{"compound": "Cr₂B", "space_group": "C2/m, No. 12", "method": "DFT-r2SCAN", "elastic shear modulus [GPa]": 180, "modulus of elasticity [GPa]": 449, "Poisson's ratio σ": 0.25, "mass density [g/cm³]": 6.81, "bulk modulus [GPa]": 299, "universal anisotropic index": 0.21, "experimental value": "Cr2B (orthorhombic, Fddd): density = 6.53 g/cm³ (calculated from lattice constants)"}
{"compound": "ZrTi₂Nb", "space_group": "P3̄m1, No. 164", "method": "DFT-r2SCAN", "maximum magnetic moment on an individual atom [Bohr magnetons]": 0.75, "magnetic polarization J [T]": 0.00, "magnitude of the spin polarisation of the Fermi-level density of states [%]": 0.00}
{"compound": "Ta2CrIr", "space_group": "P4/mmm", "system": "-2.4% biaxial strain in the (001) plane", "method": "r2SCAN-L", "calculated band gap E_g [eV]": 0.0}
{"compound": "Np₃Rh₄P₄", "space_group": "Immm, No. 71", "method": "DFT-r2SCAN", "occupied P 3p band centre relative to E_F [eV]": -4.22}